{"compound": "trigonal KV4C2O2", "space_group": "P-3m1, no. 164", "method": "r²SCAN", "volume of the unit cell (Z = 1) [Å³]": 96.39, "volume per atom [Å³]": 10.71}
{"compound": "cubic ScAgZnAl", "space_group": "F-43m, no. 216", "method": "r²SCAN", "volume of the unit cell [Å³]": 270.4, "number of formula units Z": 4}